Calculated properties

Calculations on LaY3Ru [P-1] with r²SCAN yield an average volume per atom of 30.9 Å3/atom.

With r²SCAN, we obtain for Cu2PdAsSe4 [I-4] a B0 of 69 GPa.

With HSE06, we obtain for Ga in place of Ge at the interface of NiGe(101) on Ge(111) (1.79×10¹⁴ per cm²) (remark: an idealized interface; the same calculation in r2SCAN failed its lab check) an impurity energy at the interface relative to the Ge interior of -0.86 eV, a segregation energy from bulk NiGe of -0.30 eV and a dopant energy difference (NiGe interior minus Ge interior) of -0.55 eV.

With r²SCAN, we obtain for Ti6RhZn [Pm-3] a TMF of 195 K and a Weiss temperature θW of 195 K.

With r²SCAN, we obtain for YHf2P3 [P-3m1] a modulus of rigidity of 80.2 GPa, a Young's modulus (Y) of 199 GPa, a Poisson's ratio of 0.24, a mass per unit volume of 7.74 g/cm^3, an incompressibility K of 129 GPa and an AU of 1.0.

Calculations on Sr2SnSe3 [P-3m1] with LDA yield an average volume per atom of 28.0 Å3/atom.

With r2SCAN shifted to the HSE06 gap, we obtain for Sr2MnMoN4 [Pmmn] an index of refraction for a-polarized light (589 nm) of 2.81, a refractive index along the b axis at 589 nm of 3.05 and a real part of the refractive index for E ∥ c at 589 nm of 2.69.

Calculations on In2GaAsBi2 [I-4m2] with LDA yield a calculated electronic band gap of 0.00 eV.